First-principles data

NbNi3 in Pmmn (at 300 K) was studied in r²SCAN, where its third-order anharmonic force in classically sampled thermal configurations as a percent of the harmonic force equals 14, its % of heat-carrying phonon scattering from 4ph processes equals 10 and its wave-like tunneling share of κ<sub>L</sub> in percent equals 2.